When Pd₅LaSi₃ (Cmcm, #63) is calculated with r2SCAN meta-GGA, the magnetic moment is 0.00 μB per formula unit.
We ran r2SCAN meta-GGA on Sc2MgHf2 (P-3m1) and found that its magnetic moment is 0.00 μB per formula unit.
When Ba3AuO4 (I4/mmm) is calculated with r²SCAN+rVV10, the magnetic moment is 0.00 μB per formula unit.
We ran r2SCAN meta-GGA on Zn₄CuLa₅ (P4/mmm, #123) and found that its magnetic moment is 0.00 μB per formula unit.
We ran DFT (PBE) on SnCoLa (Pnma, #62) and found that its magnetic moment is 0.00 μB per formula unit.
When Mo₃Te₂Se₄ (C2/c, #15) is calculated with r²SCAN+rVV10, the magnetic moment is 0.00 μB per formula unit.
We ran r²SCAN+U on UZnF₆ (C2/m, #12) and found that its magnetic moment is 2.0 μB per formula unit.
When NdCsO₂ (R3̄m, #166) is calculated with r²SCAN+SOC (remark: another spin order may be lower), the magnetic moment is 2.98 μB per formula unit.